Simulation summary

Zr2PdAl3 (P63/mmc) by r2SCAN meta-GGA → unsigned quadrupole coupling constant (QCC) of Pd 57.3 MHz, highest nuclear quadrupole resonance frequency of palladium 17.2 MHz, aluminum electric field gradient (Vzz) 1.23 ×10²¹ V/m², ηQ(Al) 0.76, unsigned quadrupole coupling constant (QCC) of Al 4.34 MHz, highest nuclear quadrupole resonance frequency of aluminum 1.20 MHz
SrYPd2Ga2 (P-3m1) by r2SCAN meta-GGA → unsigned quadrupole coupling constant (QCC) of Ga 54.3 MHz, highest nuclear quadrupole resonance frequency of gallium 27.2 MHz
Co2ZnCl6 (No. 15) by r2SCAN+U+rVV10 → unsigned quadrupole coupling constant (QCC) of Co 42.7 MHz, highest nuclear quadrupole resonance frequency of cobalt 9.13 MHz
NbBi2 (I4/mcm) by r2SCAN+rVV10 → unsigned quadrupole coupling constant (QCC) of Bi 315 MHz, highest nuclear quadrupole resonance frequency of bismuth 51.8 MHz
InBi2K3S6 (No. 12) by r2SCAN+rVV10 → unsigned quadrupole coupling constant (QCC) of In 23.9 MHz, highest nuclear quadrupole resonance frequency of indium 3.96 MHz
BiPtTi (No. 166) by r2SCAN+rVV10 → unsigned quadrupole coupling constant (QCC) of Bi 124 MHz, highest nuclear quadrupole resonance frequency of bismuth 20.7 MHz
LaScPd (P4/nmm) by r2SCAN meta-GGA → unsigned quadrupole coupling constant (QCC) of Sc 10.8 MHz, highest nuclear quadrupole resonance frequency of scandium 2.32 MHz, palladium electric field gradient (Vzz) 7.11 ×10²¹ V/m², ηQ(Pd) 0.00, unsigned quadrupole coupling constant (QCC) of Pd 113 MHz, highest nuclear quadrupole resonance frequency of palladium 34.0 MHz
FeNaRb2OF5 (No. 107) by r2SCAN+U → unsigned quadrupole coupling constant (QCC) of Na 1.07 MHz, highest nuclear quadrupole resonance frequency of sodium 0.537 MHz, iron electric field gradient (Vzz) -1.70 ×10²¹ V/m², ηQ(Fe) 0.01, oxygen electric field gradient (Vzz) 14.1 ×10²¹ V/m², ηQ(O) 0.00
UHCl2 (No. 194) by r2SCAN+rVV10 → unsigned quadrupole coupling constant (QCC) of Cl 1.21 MHz, highest nuclear quadrupole resonance frequency of chlorine 0.624 MHz
Zn2MgSr3 (No. 123) by r2SCAN meta-GGA → unsigned quadrupole coupling constant (QCC) of Zn 0.577 MHz, highest nuclear quadrupole resonance frequency of zinc 0.173 MHz
Sr4Al6O12(SO4) (I-43m) by r2SCAN meta-GGA → unsigned quadrupole coupling constant (QCC) of Al 3.79 MHz, highest nuclear quadrupole resonance frequency of aluminum 1.14 MHz, sulfur electric field gradient (Vzz) 0.00 ×10²¹ V/m²
ZnCu2Zr3 (No. 123) by r2SCAN meta-GGA → unsigned quadrupole coupling constant (QCC) of Zn 0.379 MHz, highest nuclear quadrupole resonance frequency of zinc 0.114 MHz
BiSnInLa (No. 47) by r2SCAN+rVV10 → unsigned quadrupole coupling constant (QCC) of In 166 MHz, highest nuclear quadrupole resonance frequency of indium 26.1 MHz, tin electric field gradient (Vzz) 21.9 ×10²¹ V/m², ηQ(Sn) 0.41, bismuth electric field gradient (Vzz) 53.8 ×10²¹ V/m², ηQ(Bi) 0.21
CuSr2F6 (No. 64) by r2SCAN meta-GGA → unsigned quadrupole coupling constant (QCC) of Cu 66.1 MHz, highest nuclear quadrupole resonance frequency of copper 33.1 MHz
IrBaN (No. 131) by r2SCAN meta-GGA → unsigned quadrupole coupling constant (QCC) of N 2.27 MHz, highest nuclear quadrupole resonance frequency of nitrogen 1.73 MHz
Ta6Th2O19 (No. 193) by r2SCAN meta-GGA → unsigned quadrupole coupling constant (QCC) of Ta 2386 MHz, highest nuclear quadrupole resonance frequency of tantalum 500 MHz
Ga2CuY8 (No. 12) by r2SCAN meta-GGA → unsigned quadrupole coupling constant (QCC) of Ga 12.9 MHz, highest nuclear quadrupole resonance frequency of gallium 6.58 MHz
CaVC2O6 (No. 148) by r2SCAN+U → unsigned quadrupole coupling constant (QCC) of O 7.63 MHz, highest nuclear quadrupole resonance frequency of oxygen 2.05 MHz
CuTa2O6 (Imm2) by r2SCAN+U → unsigned quadrupole coupling constant (QCC) of Ta 1287 MHz, highest nuclear quadrupole resonance frequency of tantalum 274 MHz
Na3LiFeH6 (R-3m) by r2SCAN meta-GGA → unsigned quadrupole coupling constant (QCC) of H 0.049 MHz, highest nuclear quadrupole resonance frequency of hydrogen 0.039 MHz
Cr2ScB2 (No. 139) by r2SCAN meta-GGA → unsigned quadrupole coupling constant (QCC) of Cr 8.65 MHz, highest nuclear quadrupole resonance frequency of chromium 4.32 MHz, boron electric field gradient (Vzz) -0.43 ×10²¹ V/m², ηQ(B) 0.00, unsigned quadrupole coupling constant (QCC) of B 0.419 MHz, highest nuclear quadrupole resonance frequency of boron 0.209 MHz
SrCaNiP2O8 (No. 2) by r2SCAN+U → unsigned quadrupole coupling constant (QCC) of Ca 2.49 MHz, highest nuclear quadrupole resonance frequency of calcium 0.527 MHz, nickel electric field gradient (Vzz) 7.58 ×10²¹ V/m², ηQ(Ni) 0.18, unsigned quadrupole coupling constant (QCC) of Ni 29.7 MHz, highest nuclear quadrupole resonance frequency of nickel 14.9 MHz
Sn4ZnIr3Sr2 (No. 115) by r2SCAN meta-GGA → unsigned quadrupole coupling constant (QCC) of Zn 1.37 MHz, highest nuclear quadrupole resonance frequency of zinc 0.411 MHz
Cs2SF6 (No. 164) by r2SCAN meta-GGA → unsigned quadrupole coupling constant (QCC) of S 0.090 MHz, highest nuclear quadrupole resonance frequency of sulfur 0.045 MHz, fluorine electric field gradient (Vzz) 15.8 ×10²¹ V/m², ηQ(F) 0.04
YbN2H4 (No. 141) by r2SCAN meta-GGA → unsigned quadrupole coupling constant (QCC) of H 0.249 MHz, highest nuclear quadrupole resonance frequency of hydrogen 0.192 MHz
CrCoN2 (No. 122) by r2SCAN meta-GGA → unsigned quadrupole coupling constant (QCC) of Cr 5.27 MHz, highest nuclear quadrupole resonance frequency of chromium 2.64 MHz, nitrogen electric field gradient (Vzz) -0.33 ×10²¹ V/m², ηQ(N) 0.46, unsigned quadrupole coupling constant (QCC) of N 0.161 MHz, highest nuclear quadrupole resonance frequency of nitrogen 0.139 MHz
TiSc2Cs2S6 (No. 12) by r2SCAN+rVV10 → unsigned quadrupole coupling constant (QCC) of Sc 1.19 MHz, highest nuclear quadrupole resonance frequency of scandium 0.248 MHz, titanium electric field gradient (Vzz) -0.32 ×10²¹ V/m², ηQ(Ti) 0.43, unsigned quadrupole coupling constant (QCC) of Ti 1.90 MHz, highest nuclear quadrupole resonance frequency of titanium 0.399 MHz
ZnMg2SrSi (No. 107) by r2SCAN meta-GGA → unsigned quadrupole coupling constant (QCC) of Mg 4.28 MHz, highest nuclear quadrupole resonance frequency of magnesium 1.22 MHz, zinc electric field gradient (Vzz) -5.25 ×10²¹ V/m², ηQ(Zn) 0.00, unsigned quadrupole coupling constant (QCC) of Zn 15.5 MHz, highest nuclear quadrupole resonance frequency of zinc 4.65 MHz
Au6RhHf2 (No. 12) by r2SCAN meta-GGA → unsigned quadrupole coupling constant (QCC) of Hf 314 MHz, highest nuclear quadrupole resonance frequency of hafnium 67.3 MHz, rhodium electric field gradient (Vzz) -10.8 ×10²¹ V/m², ηQ(Rh) 0.44
InGdBa2Se5 (No. 36) by r2SCAN+rVV10 → unsigned quadrupole coupling constant (QCC) of In 184 MHz, highest nuclear quadrupole resonance frequency of indium 28.7 MHz
CuNa4KO2Te (No. 123) by r2SCAN meta-GGA → unsigned quadrupole coupling constant (QCC) of Na 6.21 MHz, highest nuclear quadrupole resonance frequency of sodium 3.11 MHz, copper electric field gradient (Vzz) -9.33 ×10²¹ V/m², ηQ(Cu) 0.00, unsigned quadrupole coupling constant (QCC) of Cu 49.6 MHz, highest nuclear quadrupole resonance frequency of copper 24.8 MHz
CaLaNpO6 (P-31c) by r2SCAN meta-GGA → unsigned quadrupole coupling constant (QCC) of La 25.8 MHz, highest nuclear quadrupole resonance frequency of lanthanum 5.52 MHz, neptunium electric field gradient (Vzz) 21.1 ×10²¹ V/m², ηQ(Np) 0.00, oxygen electric field gradient (Vzz) 3.25 ×10²¹ V/m², ηQ(O) 0.07